First-principles data

DFT-PBE gives LaLu$_3$S$_4$ (#221) a volume of the unit cell of 169.5 Å³ and a number of formula units Z of 1.
r2SCAN+U gives CuMnO$_3$ (#2) a volume of the unit cell of 97.20 Å³ and a number of atoms in the cell of 10.
MACE-MPA-0 (machine-learned potential) gives TaTi$_2$C$_2$Si (#156) a volume of the unit cell (Z = 2) of 147.3 Å³.
r2SCAN+rVV10 gives Tl3GeTe3 (P-1) a volume of the unit cell (Z = 4) of 952.0 Å³.
DFT-r2SCAN gives ScNi (Pm-3m) a volume of the unit cell of 31.14 Å³, a number of formula units Z of 1 and a volume per atom of 15.57 Å³.
DFT-HSE06 predicts that KBa$_{15}$NpW$_7$O$_{40}$ (#8) has a volume of the unit cell (Z = 2) of 1989 Å³.
DFT-PBE gives Cd$_5$SSe$_2$Te$_2$ (#160) a volume of the unit cell (hexagonal axes) of 945.3 Å³ and a number of atoms in the cell of 30.
MACE-MPA-0 (machine-learned potential) predicts that CoAgGe2 (Pmn21) has a volume of the unit cell of 134.0 Å³ and a number of atoms in the cell of 8.
DFT-r2SCAN predicts that Ti$_3$Ni$_3$PdAs$_4$ (#6) has a volume of the unit cell of 165.4 Å³ and a number of formula units Z of 1.
DFT-PBE gives PtNiGeSi (P21/m) a volume of the unit cell of 116.7 Å³ and a number of formula units Z of 2.
DFT-r2SCAN predicts that Sr$_2$GeSiN$_4$ (#82) has a volume of the unit cell of 220.1 Å³, a number of atoms in the cell of 16 and a volume per atom of 13.75 Å³.
DFT-r2SCAN gives K$_6$TeO$_6$ (#148) a volume of the unit cell (hexagonal axes, 39 atoms) of 692.2 Å³.
AM05 gives AuGaSeTe (#160) a volume of the unit cell (hexagonal axes) of 339.0 Å³ and a number of formula units Z of 3.
revPBE predicts that Na$_4$SeS (#123) has a volume of the unit cell of 157.1 Å³ and a number of formula units Z of 1.
DFT (LDA) gives zinc blende MgSe (#216) a volume of the unit cell (8 atoms) of 202.5 Å³ and a volume per atom of 25.31 Å³.
r2SCAN+rVV10 gives ScMgBi2 (R3m) a volume of the unit cell (hexagonal axes) of 334.1 Å³ and a number of atoms in the cell of 12.
DFT-r2SCAN predicts that Sr5NbN5 (Pbcm) has a volume of the unit cell (44 atoms) of 842.2 Å³.
PET-OMAD-S+D3(BJ) (machine-learned potential) predicts that Ba$_3$ReH$_7$ (#194) has a volume of the unit cell (Z = 2) of 371.7 Å³.
r2SCAN+rVV10 gives CsBePaSe$_4$ (#11) a volume of the unit cell of 387.2 Å³ and a number of formula units Z of 2.
DFT-r2SCAN predicts that Ta4AlSi (I422) has a volume of the unit cell of 198.1 Å³ and a number of atoms in the cell of 12.
MACE-MPA-0 (machine-learned potential) predicts that HfSiN$_2$O (#8) has a volume of the unit cell (Z = 4) of 286.2 Å³.
DFT-PBEsol gives Y$_3$Sc$_3$AsSe$_5$ (#8) a volume of the unit cell of 516.0 Å³ and a number of atoms in the cell of 24.
DFT-r2SCAN gives Fe$_4$Al (#87) a volume of the unit cell of 121.7 Å³ and a number of atoms in the cell of 10.
DFT-PBEsol gives collapsed tetragonal CaFe$_2$As$_2$ a volume of the unit cell (Z = 2) of 157.5 Å³ and a volume per atom of 15.75 Å³.